Calculated properties

## TaScP in #129
MS-PBEl results
cell volume: 104.3 Å³
number of formula units Z: 2

## cadmium chloride in #166
AM05 results
remark: it relaxed far from the starting structure
volume of the conventional unit cell (hexagonal axes): 367.3 Å³
number of atoms in the cell: 9

## Ge2SeS in R3m
r²SCAN+rVV10 results
volume of the conventional unit cell (hexagonal axes): 269.4 Å³
number of formula units Z: 3

## Al3Ga2Zn2 in #12
PBEsol results
unit cell volume (Z = 2): 223.5 Å³
volume per atom: 15.96 Å³

## InScN2 in #166
optB88-vdW results
unit-cell volume (hexagonal axes): 148.3 Å³
number of formula units Z: 3
volume per atom: 12.36 Å³

## zircon erbium orthovanadate
r2SCAN results
unit cell volume: 310.6 Å³
number of formula units Z: 4

## KTiC2N4 in #166
r2SCAN results
volume of the conventional unit cell (hexagonal axes): 312.2 Å³
number of atoms in the cell: 24

## HgCsBr3 in #221
WC results
unit-cell volume (Z = 1): 170.3 Å³
volume per atom: 34.05 Å³

## TiSi2N4 in #194
r2SCAN results
unit-cell volume: 146.4 Å³
number of formula units Z: 2
volume per atom: 10.46 Å³

## Ni3Sn-type SnMn3
r2SCAN results
volume of the unit cell (Z = 2): 132.0 Å³

## HgBi2Te4 in #166
vdW-DF-cx results
conventional cell volume (hexagonal axes, Z = 3): 670.7 Å³

## Na2RbSbO4 in #121
SevenNet-0+D3(BJ) (machine-learned potential) results
unit cell volume: 275.2 Å³
number of atoms in the cell: 16
volume per atom: 17.20 Å³

## rock-salt ScN in Fm-3m
LDA results
unit cell volume: 86.77 Å³
number of atoms in the cell: 8

## In2Au4ZrHf3 in #38
PBEsol results
cell volume V: 783.4 Å³
number of formula units Z: 4
volume per atom: 19.59 Å³

## Co6ZrSi6 in #191
GFN1-xTB (tight binding) results
volume of the conventional unit cell (13 atoms): 164.3 Å³
volume per atom: 12.64 Å³

## HgCu2SiS4 in #7
CHGNet 0.3.0 (machine-learned potential) results
unit cell volume: 313.7 Å³
number of formula units Z: 2

## InZn2Ni6Sc3 in #71
r2SCAN results
conventional cell volume (Z = 2): 334.8 Å³

## Mg4CaBaAs4 in #65
r2SCAN results
unit cell volume: 491.8 Å³
number of formula units Z: 2
volume per atom: 24.59 Å³

## wurtzite BeS in P63mc
r2SCAN results
unit cell volume: 57.84 Å³
number of atoms in the cell: 4
volume per atom: 14.46 Å³

## SnSTe in F-43m
PBEsol results
cell volume (48 atoms): 1376 Å³

## CeMg4N4 in C2/m
r2SCAN results
unit cell volume: 241.9 Å³
number of formula units Z: 2

## GaAlY2O6 in #148
BLYP results
cell volume V (hexagonal axes, 30 atoms): 340.7 Å³
volume per atom: 11.36 Å³

## NiCoW2Si2 in #166
HSE03 results
conventional cell volume (hexagonal axes, 18 atoms): 260.2 Å³

## AgLaSb2 in #129
B3LYP results
volume of the unit cell (Z = 2): 225.8 Å³
volume per atom: 28.23 Å³